Computed values

| compound | space group | system | method | result |
|---|---|---|---|---|
| PtAsS | Pca21 | - | r2SCAN | unscreened plasma energy of free electrons 2.98 eV; least unscreened plasma energy over polarisations 2.37 eV; lowest plasmon 20.64 eV; sunlight absorbed by an opaque piece 54 %; daylight through a 10 nm film 34 %; width of hyperbolic range 0.00 eV |
| BeCd2Te3 | Cmc21, #36 | carriers: holes | HSE06 with spin-orbit coupling where it matters, at 300 K | density-of-states mass of the holes in HSE06 0.44 mₑ |